Q: What does r²SCAN give for hexagonal ScCr2B6 (space group P6/mmm)?
A: The ħω_p is 2.96 eV, the rms electron group velocity at E_F is 3.73 ×10⁵ m/s, the product of resistivity and mean free path is 23.7 ×10⁻¹⁶ Ω m², the ħω_p,min is 2.87 eV, the Drude plasma energy (maximum over directions) is 3.01 eV and the electrical resistivity times electron mean free path (ρ·λ) for transport along the best axis is 23.7 ×10⁻¹⁶ Ω m².